With r2SCAN meta-GGA, we obtain for CoLa3SiS7 (P6_3, No. 173) an electron mass m* in the basal (ab) plane of 1.4 m_0 and an electron effective mass along [001] of 0.64 m_0. Calculations on C6H13FO5 (P2_1, No. 4) with r2SCAN+rVV10 yield an electron mass parallel to the b-axis of 1.9 m_0, an electron effective mass m_e* at 11° from a of 2.8 m_0 and an electron effective mass at 11° from the normal to the ab plane of 18 m_0. With r2SCAN meta-GGA, we obtain for V2ZrCaO8 (I-4m2, No. 119) an electron mass m* in the basal (ab) plane of 1.1 m_0 and an electron effective mass along [001] of 0.87 m_0. With r2SCAN+rVV10, we obtain for C17H15NS (P2_1, No. 4) an effective mass of electrons at an angle of 24° to [101] of 8.9 m_0, an electron mass parallel to the b-axis of 16 m_0 and an effective mass of electrons at an angle of 9° to [10−1] of 26 m_0. With r2SCAN meta-GGA, we obtain for Cr2AlNa3Se6 (C2/m, No. 12) an electron effective mass m_e* at 14° from a of 1.1 m_0, an electron mass parallel to the b-axis of 1.1 m_0 and an electron effective mass at 14° from the normal to the ab plane of 1.6 m_0. Calculations on barium zirconium borate (BaZr(BO3)2) (R-3, No. 148) with r2SCAN meta-GGA yield an electron mass m* in the basal (ab) plane of 1.2 m_0 and an electron effective mass along [001] of 3.7 m_0. Calculations on Ca3NpN4 (I4/mmm) with r2SCAN meta-GGA yield an electron mass m* in the basal (ab) plane of 2.9 m_0. Calculations on ammonium tetrafluoroaluminate (NH4AlF4) (P4_2/mbc, No. 135) with r2SCAN+rVV10 yield an electron mass m* in the basal (ab) plane of 0.53 m_0 and an electron effective mass along [001] of 0.55 m_0. With r2SCAN+rVV10, we obtain for U2BaRb2S7 (I4/mmm, No. 139) an electron mass m* in the basal (ab) plane of 4.8 m_0. Calculations on Sr2BaF6 (I4/mmm, No. 139) with r2SCAN meta-GGA yield an electron mass m* in the basal (ab) plane of 0.56 m_0 and an electron effective mass along [001] of 0.76 m_0. Calculations on BaAs2F8 (C2/m) with r2SCAN+rVV10 yield an electron mass parallel to the b-axis of 1.0 m_0, an electron effective mass at 4° from the c axis of 1.9 m_0 and a m_n* at 4° to the bc-plane normal of 6.5 m_0. Calculations on RuBa2O2Se2 (C2/m, No. 12) with r2SCAN meta-GGA yield an electron mass parallel to the b-axis of 0.51 m_0, an electron effective mass at 13° from the normal to the ab plane of 3.4 m_0 and an electron effective mass m_e* at 13° from a of 6.2 m_0. Calculations on paraelectric hexagonal GaYO3 with r2SCAN meta-GGA yield an electron mass m* in the basal (ab) plane of 0.36 m_0 and an electron effective mass along [001] of 0.43 m_0. Calculations on UCuTlS3 (Cmcm, No. 63) with r2SCAN meta-GGA yield an electron effective mass along [001] of 1.0 m_0, an effective mass of electrons along the crystallographic a axis of 3.0 m_0 and an electron mass parallel to the b-axis of 8.0 m_0. With r2SCAN+rVV10, we obtain for K4CuP2S8 (P-1) an effective mass of electrons at an angle of 2° to [01−1] of 9.5 m_0 and a m_n* at 2° to the bc-plane normal of 50 m_0. Calculations on C12H6N4 (C2/c, No. 15) with r2SCAN+rVV10 yield an electron effective mass at 10° from the c axis of 1.8 m_0, an electron mass parallel to the b-axis of 3.3 m_0 and a m_n* at 10° to the bc-plane normal of 5.2 m_0.